According to r2SCAN meta-GGA, ReTc (space group P-6m2) has an interband ε2 (3 eV) of 29 and an interband ε2 (5 eV) of 18.
According to r2SCAN meta-GGA, Y2Ir3AuGe4 (space group P-4m2) has an interband ε2 (0.5 eV) of 62, an interband ε2 (0.75 eV) of 54, an interband ε2 (1 eV) of 41, an interband ε2 (1.25 eV) of 30, an interband ε2 (1.5 eV) of 19 and an interband ε2 (2 eV) of 10.